Computed values

DFT-r2SCAN predicts that BiScTe3 (space group No. 160) has a magnetic moment per formula unit of 0.00 μB.
r2SCAN+rVV10 predicts that HfIn14Sb15 (space group No. 82) (remark: the magnetic order is undecided) has a total magnetization of 0.95 μB per formula unit.
DFT-HSE06 gives Rb3MnCl5 (space group I4/mcm) (remark: other calculations of this phase find no net moment) a magnetic moment of 5.00 μB per formula unit.
PBEsol+SOC gives ReCo2Ge (space group No. 225) (remark: another spin order may be lower) a magnetic moment per formula unit of 3.03 μB.
r2SCAN+rVV10 gives Ga11RuSe30 (space group No. 1) (remark: the magnetic order is undecided) a net magnetic moment of 1.00 μB per formula unit.
rVV10 predicts that Mn2ZnAs2 (space group P-3m1) (remark: in its own antiferromagnetic order) has a net magnetic moment of 0.00 μB/formula unit.
optPBE-vdW gives MgV2I6 (space group C2/m) (remark: other calculations of this phase find no net moment) a total magnetic moment of 6.00 μB per formula unit.
DFT-PBEsol predicts that MnWPAs (space group No. 156) (remark: not the ground state) has a total spin moment per formula unit of 1.83 μB.
PBE+D3 gives BaFe12O19 (space group P63/mmc) (remark: D3 may have made this false) a total spin moment of 19.89 μB per formula unit.
r2SCAN+U+rVV10 gives MgMn3NCl5 (space group No. 11) a total magnetic moment of 0.00 μB/formula unit.
r2SCAN+rVV10 predicts that Mg2MnF6 (space group No. 136) (remark: the magnetic order is undecided) has a magnetic moment of 5.00 μB per formula unit.
rev-vdW-DF2 gives Pd2PtAg (space group No. 47) a total magnetization of 0.00 μB per formula unit.
DFT-r2SCAN gives Pd6HgAl (space group No. 225) a total spin moment of 0.00 μB/formula unit.
r2SCAN+rVV10 gives InAlTe2I2 (space group No. 7) a net magnetic moment of 0.00 μB/formula unit.
DFT-HSE06 gives RuF2I2 (space group Cmmm) (remark: not the ground state) a total magnetic moment per formula unit of 2.0 μB.
DFT-HSE06 gives CaBeSi2As4 (space group No. 82) a net moment of 0.00 μB/formula unit.